tetragonal SrLa2CSn [P4/mmm, No. 123]
functional: DFT (PBEsol)
volume of the conventional unit cell: 138.9 Å³
number of formula units Z: 1

hexagonal CrB2 [P63/mmc, No. 194]
functional: r2SCAN+rVV10
volume of the unit cell (12 atoms): 92.52 Å³
volume per atom: 7.710 Å³

rhombohedral Be2PF [R-3m, No. 166]
functional: r2SCAN+rVV10
unit cell volume (hexagonal axes): 154.7 Å³
number of atoms in the cell: 12
volume per atom: 12.89 Å³

monoclinic Fe2Ba2O5 [Cm, No. 8]
functional: r2SCAN meta-GGA
conventional cell volume (18 atoms): 289.3 Å³
volume per atom: 16.07 Å³

triclinic GaAlIn2Te2Se2 [P1, No. 1]
functional: DFT (PBEsol)
unit cell volume: 221.0 Å³
number of formula units Z: 1

tetragonal AlCuNi2 [I-4m2, No. 119]
functional: BEEF-vdW
unit cell volume: 94.97 Å³
number of formula units Z: 2

rhombohedral ScBi3O6 [R-3, No. 148]
functional: r2SCAN meta-GGA
cell volume (hexagonal axes, 60 atoms): 963.0 Å³

NaLiSe [F-43m]
functional: MACE-MPA-0 (machine-learned potential)
unit cell volume (Z = 4): 275.3 Å³

CoNi4 [I4/m]
functional: MACE-MPA-0 (machine-learned potential)
unit-cell volume: 109.6 Å³
number of atoms in the cell: 10

monoclinic W4InAlLi2O16 [C2, No. 5]
functional: DFT (PBE)
cell volume (48 atoms): 540.4 Å³
volume per atom: 11.26 Å³

orthorhombic PNF2 [Cmc21, No. 36]
functional: PET-MAD-S 1.6+D3(BJ) (machine-learned potential)
volume of the conventional unit cell (16 atoms): 210.3 Å³

tetragonal CuSrPF [P4/nmm, No. 129]
functional: HSE06 hybrid DFT
unit cell volume (Z = 2): 138.4 Å³

SnTe [Pnma]
functional: PET-OMat-S (machine-learned potential)
conventional cell volume: 263.1 Å³
number of atoms in the cell: 8

trigonal Ti2ZrSrBa2O9 [P-3m1, No. 164]
functional: DFT (PBEsol)
cell volume V (Z = 1): 194.5 Å³

monoclinic Pr2C2H [C2/m, No. 12]
functional: r2SCAN meta-GGA
unit cell volume (Z = 2): 174.4 Å³

hexagonal ReSr3H7 [P63/mmc, No. 194]
functional: r2SCAN meta-GGA
unit cell volume: 338.8 Å³
number of atoms in the cell: 22
volume per atom: 15.40 Å³

cubic GaTiCo2 [Fm-3m, No. 225]
functional: vdW-DF-cx
conventional cell volume: 191.7 Å³
number of atoms in the cell: 16

NaCrN2 [R-3m]
functional: r2SCAN meta-GGA
volume of the unit cell (hexagonal axes): 118.9 Å³
number of formula units Z: 3

RbNbS6 [Cc]
functional: r2SCAN+rVV10
cell volume V: 803.2 Å³
number of atoms in the cell: 32

rhombohedral Sm3CeCs4S8 [R-3m, No. 166]
functional: r2SCAN+rVV10
cell volume V (hexagonal axes): 1455 Å³
number of atoms in the cell: 48

rhombohedral In5NP2As2 [R3m, No. 160]
functional: r2SCAN meta-GGA
volume of the conventional unit cell (hexagonal axes): 740.0 Å³
number of atoms in the cell: 30

hexagonal TiB2
functional: DFT (PBEsol)
unit-cell volume: 25.15 Å³
number of atoms in the cell: 3
volume per atom: 8.382 Å³

tetragonal Ga3Y6O2 [I4/mmm, No. 139]
functional: DFT (PBEsol)
unit cell volume (Z = 2): 478.0 Å³

rhombohedral Pb2CGe [R3m, No. 160]
functional: PET-OMat-S (machine-learned potential)
unit cell volume (hexagonal axes, Z = 3): 277.0 Å³

tetragonal ZnPd2Hf2 [P4/mbm, No. 127]
functional: DFT (PBE)
cell volume (Z = 2): 184.7 Å³

RbAgTcF6 [P-31c]
functional: r2SCAN meta-GGA
cell volume V: 281.9 Å³
number of formula units Z: 2

tetragonal Nb2O5 [I4/mmm, No. 139]
functional: DFT (PBEsol)
cell volume V (14 atoms): 262.8 Å³
volume per atom: 18.77 Å³

trigonal SnMnNP [P3m1, No. 156]
functional: DFT (PBEsol)
unit cell volume: 64.20 Å³
number of formula units Z: 1
volume per atom: 16.05 Å³

orthorhombic MnTe [Cmc21, No. 36]
functional: PBEsol+U
conventional cell volume: 256.9 Å³
number of atoms in the cell: 8
volume per atom: 32.12 Å³

Sc2HfNi3 [Cmmm]
functional: r2SCAN meta-GGA
volume of the conventional unit cell (Z = 2): 189.1 Å³

monoclinic GaIn2AsSb2 [C2, No. 5]
functional: vdW-DF-cx
cell volume V (Z = 2): 301.2 Å³

α-Ca
functional: r2SCAN meta-GGA
unit cell volume (4 atoms): 172.5 Å³